DFT results

When monoclinic CrTa2SeS5 (space group Cm, no. 8) is calculated with r²SCAN+rVV10, the DOS at EF is 0.39 per eV per atom.
We ran DFT (r2SCAN) on tetragonal LiCu2SbS4 (space group I-42m, no. 121) (300 K) and found that its phonon frequency below which 50% of the heat is carried for a grain size of 100 nm is 44 cm⁻¹ and its phonon frequency below which 90% of the heat is carried for a grain size of 100 nm is 77 cm⁻¹.
We ran DFT (r2SCAN) on Zn5TeSe4 (space group I-4m2) and found that its dominant Raman mode frequency is 235 cm⁻¹, its % of total integrated Raman intensity in the dominant peak is 36, its scattering efficiency per unit path length and solid angle of the strongest Raman peak is 52 ×10⁻⁹ per cm per sr, its sum of the scattering efficiencies of all Raman lines is 150 ×10⁻⁹ per cm per sr and its average electronic permittivity εel is 6.75.
When Al on Si's site in SiSe2 (space group P21/c) (site 4e at 0.36 0.2 0.36, in the growth that favours it most) is calculated with r²SCAN+rVV10 with HSE06 band edges (remark: further charges may be stable), the defect formation energy at mid-gap is 0.00 eV.
We ran r²SCAN+U on triclinic Cr(SO4)F (space group P-1, no. 2) (600 K) and found that its median free path of the heat carriers is 5.8 nm, its v_median of heat-carrying phonons is 3.4 km/s and its median relaxation time of heat-carrying phonons is 1.8 ps.
When tetragonal Nb8Co (space group I4/mmm, no. 139) is calculated with MACE-MPA-0 (machine-learned potential), the modulus of rigidity (Hill average) is 38.17 GPa, the E_Hill is 107.3 GPa, the elastic stiffness coefficient c11 is 282.5 GPa, the elastic stiffness coefficient c12 is 143.7 GPa, the elastic stiffness coefficient c13 is 144.6 GPa and the elastic stiffness coefficient c33 is 268.0 GPa.
When a (172)-oriented surface of orthorhombic Sn2IF3 (space group Cmcm, no. 63) (terminated by Sn2IF3 over Sn2IF3, from the bulk band edges) is calculated with DFT (r2SCAN), the surface electron affinity (EA) is 2.88 eV.
When triclinic Cr4OF11 (space group P1, no. 1) is calculated with hybrid DFT (HSE06), the max abs(m) in Cr atomic spheres is 2.44 μ_B and the max abs(m) in O atomic spheres is 0.48 μ_B.
We ran DFT (PBEsol) on monoclinic Ag4AuSn (space group C2, no. 5) (-3.6% [001] uniaxial strain, lateral dimensions fixed) and found that its lowest optical phonon frequency at Γ (imaginary shown as negative) is 72.14 cm⁻¹.
We ran DFT (r2SCAN) on rhombohedral HfNbCN (space group R3m, no. 160) and found that its DOS at EF is 0.33 per eV per atom.
We ran DFT (PBEsol) on orthorhombic PdRh3Ni4As2P2 (space group Pmm2, no. 25) and found that its average volume per atom is 12.5 A^3/atom.
When orthorhombic VMnP2 (space group Pmc2_1, no. 26) is calculated with DFT (r2SCAN), the ρλ product along the least favorable axis is 54.8 ×10⁻¹⁶ Ω m².